Calculated properties

SiGe2N4 (space group Imma); DFT (PBE); conventional cell volume (Z = 4): 269.3 Å³; volume per atom: 9.617 Å³
Ba2MnO4 (space group I4/mmm); PET-OMat-S (machine-learned potential) (remark: not the ground state); conventional cell volume (14 atoms): 216.9 Å³
NbW2Mo3C6 (space group P3m1); r2SCAN meta-GGA; conventional cell volume (Z = 1): 127.1 Å³
BaNpO4(OH)·H2O (space group P-1); r2SCAN meta-GGA; conventional cell volume (22 atoms): 288.6 Å³
orthorhombic TcAl2 (space group Immm, No. 71); r2SCAN meta-GGA; conventional cell volume: 85.62 Å³; number of atoms in the cell: 6
orthorhombic BiTa2O6F (space group Imma, No. 74); r2SCAN meta-GGA; conventional cell volume (Z = 4): 572.0 Å³
orthorhombic MnAlSi2 (space group Cmc21, No. 36); r2SCAN meta-GGA; conventional cell volume: 209.3 Å³; number of formula units Z: 4
orthorhombic KGaOS (space group Pmm2, No. 25); DFT (PBEsol); conventional cell volume: 80.89 Å³; number of atoms in the cell: 4